Computed values

r2SCAN+rVV10 gives MnNiSn (F-43m) a volume of the conventional unit cell (Z = 4) of 202.3 Å³. DFT-r2SCAN predicts that Mn3Ge (I4mm) has a volume of the conventional unit cell of 110.2 Å³, a number of atoms in the cell of 8 and a volume per atom of 13.77 Å³. DFT-r2SCAN predicts that Ba3CdOs2O9 (P-3m1) has a volume of the conventional unit cell (15 atoms) of 209.1 Å³. DFT-r2SCAN predicts that Cu₅Ga₂NiS₈ (I-4m2) has a volume of the conventional unit cell of 573.1 Å³ and a number of atoms in the cell of 32. MACE-MPA-0 (machine-learned potential) gives Li4CSe6O (P31m) (remark: doubtful: it relaxed to a cell whose proportions differ from the given one's by over 8%) a volume of the conventional unit cell of 225.4 Å³ and a number of atoms in the cell of 12. r2SCAN+rVV10 predicts that beta-gold monoselenide has a volume of the conventional unit cell (Z = 4) of 187.4 Å³ and a volume per atom of 23.43 Å³. DFT-r2SCAN predicts that Rh₆Ti₅Zn (Immm) has a volume of the conventional unit cell (24 atoms) of 347.0 Å³. DFT-r2SCAN predicts that AsMgPSn (Cc) has a volume of the conventional unit cell (16 atoms) of 420.6 Å³. r2SCAN+U predicts that Cr₃Li₃O₁₀V₄ (C2/m) has a volume of the conventional unit cell of 370.4 Å³ and a number of atoms in the cell of 40. r2SCAN+U predicts that BaF₆Ni₂ (P-31m) has a volume of the conventional unit cell (9 atoms) of 136.7 Å³. MACE-MPA-0 (machine-learned potential) gives CaNi₂Si₂ (I4/mmm) a volume of the conventional unit cell of 155.0 Å³ and a number of atoms in the cell of 10. r2SCAN+U gives RbNa2MoO4 (I-42m) a volume of the conventional unit cell (Z = 2) of 266.7 Å³. DFT-PBEsol predicts that O₈Ti₃W (Cm) has a volume of the conventional unit cell (Z = 2) of 270.7 Å³. r2SCAN+rVV10 gives IrMn₂Te₆ (P-31m) a volume of the conventional unit cell (9 atoms) of 232.2 Å³ and a volume per atom of 25.80 Å³. DFT-r2SCAN gives K₂O₄Zn₃ (C2/c) a volume of the conventional unit cell of 522.0 Å³ and a number of formula units Z of 4. DFT-PBEsol gives Be₂MgTe₅Zn₂ (R3m) a volume of the conventional unit cell (hexagonal axes) of 795.0 Å³, a number of formula units Z of 3 and a volume per atom of 26.50 Å³.